DFT results

formula, space group, system, method, remark, result
CsSb2S4, P-1, -, r²SCAN, -, calculated Kane parameter Ep for the transition across the lowest direct bandgap 0.16 eV
CuCaSb, No. 194, "neutral Sb vacancy (VSb), 24-atom cell", GGA-PBEsol, -, density of states within about 0.4 eV of the Fermi energy 0.211 states/eV per atom
Zr6Rb4BCl18, No. 12, -, r²SCAN+rVV10, -, atomic volume 27 A^3/atom
ZnN2H6Se4, No. 4, -, r²SCAN+rVV10, -, conduction-band effective mass 0.60 m_e
HfNb2Si2C5, P3m1, -, PET-OMat-S (machine-learned potential), without LO-TO splitting, top zone-centre optical mode 792 cm-1
HfAg3Br8, No. 21, -, HSE, -, calculated band gap Eg 0.0 eV
Li5Cu, P4/mmm, -, GGA-PBEsol, -, atomic volume 17 A^3/atom
CoAgCuBr4, No. 82, +3% uniaxial strain along [110], r²SCAN, -, min. optical phonon freq. at Γ (imag. as negative) 34.74 cm-1